Formula	Space group	Method	Result
LaCu2	P6/mmm	PET-OMat-S (machine-learned potential)	cell volume V 62.12 Å³; number of atoms in the cell 3; volume per atom 20.71 Å³
WTaHf	Imma	r²SCAN	cell volume V 227.4 Å³; number of atoms in the cell 12
Cs$_{2}$SeS$_{2}$	Cmc2$_{1}$	r2SCAN+rVV10	cell volume V (20 atoms) 680.4 Å³; volume per atom 34.02 Å³
fluorite-type platinum dialuminide	-	optB88-vdW	cell volume V (12 atoms) 209.7 Å³
PtMgCuO$_{4}$	Imma	r2SCAN+U	cell volume V (Z = 4) 310.2 Å³
Ti$_{2}$YSr$_{3}$O$_{8}$	P4mm	r²SCAN	cell volume V (Z = 1) 186.8 Å³
wurtzite zinc oxide	P6$_{3}$mc	r²SCAN	cell volume V (4 atoms) 47.56 Å³; volume per atom 11.89 Å³
Fe$_{2}$Ba$_{2}$LiN$_{3}$	C2/c	r²SCAN	cell volume V 548.8 Å³; number of formula units Z 4
Sr$_{2}$GaCmO$_{5}$	Fmmm	r²SCAN	cell volume V (72 atoms) 1020 Å³
BeIrTa	Pnma	PBE	cell volume V (Z = 4) 169.6 Å³
GaBN2	P-6m2	r2SCAN+rVV10	cell volume V (Z = 3) 146.6 Å³
COS	R3m	HSE06+D3	cell volume V (hexagonal axes) 206.0 Å³; number of atoms in the cell 9; volume per atom 22.89 Å³
SnZrS$_{4}$	Cm	rVV10	cell volume V (Z = 4) 568.5 Å³; volume per atom 23.69 Å³
InAu2Sb	R-3m	PBEsol	cell volume V (hexagonal axes) 267.0 Å³; number of formula units Z 3
Cd$_{2}$SeTe	P3m1	LDA	cell volume V 122.0 Å³; number of formula units Z 1
Ta3Mo4	C2/m	r²SCAN	cell volume V (14 atoms) 232.1 Å³
Sr8Au2Se7	R-3m	r2SCAN+rVV10	cell volume V (hexagonal axes, 51 atoms) 1537 Å³; volume per atom 30.13 Å³
Ag3F2	C2/m	r2SCAN+rVV10	cell volume V (Z = 4) 314.2 Å³; volume per atom 15.71 Å³
Ni$_{8}$Co	I4/mmm	r²SCAN	cell volume V (18 atoms) 189.2 Å³
cubic hafnium(IV) nitride	I$\bar{4}$3d	HSE06	cell volume V 300.4 Å³; number of atoms in the cell 28
NbO	Pm-3m	r²SCAN	cell volume V 75.06 Å³; number of formula units Z 3
Sr$_{4}$SbCl$_{5}$	Immm	r²SCAN	cell volume V (Z = 2) 654.0 Å³; volume per atom 32.70 Å³
IrTiP	P$\bar{6}$2m	r²SCAN	cell volume V (9 atoms) 125.3 Å³; volume per atom 13.92 Å³
KRb5F7	Cmcm	r²SCAN	cell volume V (52 atoms) 1147 Å³